Simulation summary

Task: estimate the r²SCAN+rVV10 with HSE06 band edges result for P42/ncm AuI(001) on P-421m BaSe3(100).
Answer: valence offset (film less substrate) 0.46 eV and conduction offset (film less substrate) 0.71 eV

Task: estimate the r²SCAN+rVV10 with HSE06 band edges result for orthorhombic Ca2SiO4(100) on cubic GaSb(110).
Answer: valence offset (film less substrate) -2.49 eV and conduction offset (film less substrate) 2.83 eV

Task: estimate the r²SCAN+rVV10 with HSE06 band edges result for cubic SrTiO3(110) on cubic AlP(110).
Answer: valence offset (film less substrate) -2.91 eV and conduction offset (film less substrate) -1.84 eV

Task: estimate the r²SCAN+rVV10 with HSE06 band edges result for Fm-3m NaCl(110) on I-42d ZnSnP2(110), fit 2.
Answer: valence offset (film less substrate) -3.50 eV and conduction offset (film less substrate) 1.47 eV

Q: What does r²SCAN+rVV10 with HSE06 band edges give for cubic Cu3NbSe4(100) on half-Heusler VFeSb(100), coincidence cell 2?
A: The valence offset (film less substrate) is -0.573 eV and the conduction offset (film less substrate) is 0.130 eV.

Task: estimate the r²SCAN+rVV10 with HSE06 band edges result for cubic InP(110) on trigonal SiO2(01-11).
Answer: valence offset (film less substrate) 3.20 eV and conduction offset (film less substrate) -3.28 eV

Task: estimate the r²SCAN+rVV10 with HSE06 band edges result for P63mc BeO(0001)A on Pnma GdGaO3(110) (remark: 4f levels left out).
Answer: valence offset (film less substrate) 0.27 eV and conduction offset (film less substrate) 4.04 eV

Task: estimate the r²SCAN+rVV10 with dielectric-dependent hybrid r²SCAN band edges result for F-43m CuBr(110) on I-42d AgInS2(110) (remark: this method missed its lab check).
Answer: valence offset (film less substrate) 0.46 eV and conduction offset (film less substrate) 1.38 eV

Q: What does r²SCAN+rVV10 with HSE06 band edges give for Fm-3m PbS(100) on Fd-3m Si(110), fit 2?
A: The valence offset (film less substrate) is 0.125 eV and the conduction offset (film less substrate) is -0.547 eV.

Q: What does r²SCAN+rVV10 with HSE06 band edges give for F-43m CuBr(110) on P-4m2 Ga2AsP(112) [zincblende (110)], fit 2 (remark: not checked against measurements)?
A: The valence offset (film less substrate) is -0.47 eV and the conduction offset (film less substrate) is -0.05 eV.

Q: What does r²SCAN+rVV10 with HSE06 band edges give for Pm-3m BaZrO3(100) on I-4 InPS4(100)?
A: The valence offset (film less substrate) is 2.02 eV and the conduction offset (film less substrate) is 3.23 eV.

Q: What does r²SCAN+rVV10 with HSE06 band edges give for C2/m Al2O3(100) on I41/a BaWO4(001)?
A: The valence offset (film less substrate) is 0.770 eV and the conduction offset (film less substrate) is 1.19 eV.

Task: estimate the r²SCAN+rVV10 with HSE06 band edges result for monoclinic LaVO4(011) on tetragonal GeO2(101).
Answer: valence offset (film less substrate) -0.41 eV and conduction offset (film less substrate) 0.96 eV

Q: What does r²SCAN+rVV10 with HSE06 band edges give for tetragonal ZnF2(100) on tetragonal Ga2AsP(100) [zincblende (110)]?
A: The valence offset (film less substrate) is -3.86 eV and the conduction offset (film less substrate) is 0.54 eV.

Task: estimate the r²SCAN+rVV10 with HSE06 band edges result for F-43m ZnTe(110) on I-42m Cu2ZnGeS4(110).
Answer: valence offset (film less substrate) 0.70 eV and conduction offset (film less substrate) 1.07 eV

Task: estimate the r²SCAN+rVV10 with HSE06 band edges result for F-43m AlP(110) on P-3m1 CaMg2As2(0001).
Answer: valence offset (film less substrate) -0.602 eV and conduction offset (film less substrate) -0.179 eV

Task: estimate the r²SCAN+rVV10 with HSE06 band edges result for P-3m1 SrMg2Bi2(10-11) on P63/m Si3N4(10-10).
Answer: valence offset (film less substrate) 2.93 eV and conduction offset (film less substrate) -2.29 eV

Task: estimate the r²SCAN+rVV10 with HSE06 band edges result for cubic SiGe(110) on orthorhombic Sb2S3(100).
Answer: valence offset (film less substrate) 0.83 eV and conduction offset (film less substrate) 0.06 eV

Q: What does r²SCAN+rVV10 with HSE06 band edges give for tetragonal SrO2(001) on kesterite Cu2ZnSnS4(001)?
A: The valence offset (film less substrate) is -1.21 eV and the conduction offset (film less substrate) is 2.17 eV.

Task: estimate the r²SCAN+rVV10 with HSE06 band edges result for cubic GeTe(111) on InSe(0001) [P-6m2].
Answer: valence offset (film less substrate) 1.23 eV and conduction offset (film less substrate) 0.409 eV

Task: estimate the r²SCAN+rVV10 with HSE06 band edges result for orthorhombic SrBi2Ta2O9(100) on tetragonal BaTiO3(100).
Answer: valence offset (film less substrate) 0.384 eV and conduction offset (film less substrate) 0.835 eV

Q: What does r²SCAN+rVV10 give for cubic InSb(100) on tetragonal CdZnTe2(001) [zincblende (100)], coincidence cell 4 (remark: not checked against measurements)?
A: The valence offset (film less substrate) is 0.35 eV and the conduction offset (film less substrate) is -0.88 eV.

Q: What does r²SCAN+rVV10 with HSE06 band edges give for tetragonal ThOS(001) on cubic InSb(110)?
A: The valence offset (film less substrate) is -1.83 eV and the conduction offset (film less substrate) is -0.08 eV.

Q: What does r²SCAN+rVV10 with HSE06 band edges give for Fm-3m NaCl(100) on Pm-3m PbTiO3(100)?
A: The valence offset (film less substrate) is -0.90 eV and the conduction offset (film less substrate) is 3.08 eV.

Task: estimate the r²SCAN+rVV10 with HSE06 band edges result for cubic GaAs(110) on tetragonal Si3Ge(112) [diamond structure (110)] (remark: not checked against measurements).
Answer: valence offset (film less substrate) -0.10 eV and conduction offset (film less substrate) 0.38 eV

Q: What does r²SCAN+rVV10 give for cubic InP(110) on tetragonal CdGeAs2(110) (remark: not checked against measurements)?
A: The valence offset (film less substrate) is -0.41 eV and the conduction offset (film less substrate) is 0.52 eV.

Q: What does r²SCAN+rVV10 with HSE06 band edges give for cubic CdS(110) on tetragonal InGaP2(100) [zincblende (110)] (remark: not checked against measurements)?
A: The valence offset (film less substrate) is -1.02 eV and the conduction offset (film less substrate) is -0.69 eV.

Q: What does r²SCAN+rVV10 with HSE06 band edges give for trigonal Si3N4(10-10) on cubic SrTiO3(110)?
A: The valence offset (film less substrate) is 1.92 eV and the conduction offset (film less substrate) is 4.73 eV.

Q: What does r²SCAN+rVV10 give for cubic GaP(110) on tetragonal CuGaSe2(110)?
A: The valence offset (film less substrate) is -0.50 eV.

Q: What does r²SCAN+rVV10 with HSE06 band edges give for Pm-3m SrTiO3(100) on Fd-3m MgIn2S4(100)?
A: The valence offset (film less substrate) is 0.0949 eV and the conduction offset (film less substrate) is 0.704 eV.

Task: estimate the r²SCAN+rVV10 with HSE06 band edges result for Fm-3m GeTe(100) on P4/nmm AgLaOS(001).
Answer: valence offset (film less substrate) 0.62 eV and conduction offset (film less substrate) -1.50 eV

Task: estimate the r²SCAN+rVV10 with HSE06 band edges result for trigonal Te(10-10) on trigonal Ge2Sb2Te5(0001).
Answer: valence offset (film less substrate) -0.0991 eV and conduction offset (film less substrate) -0.0202 eV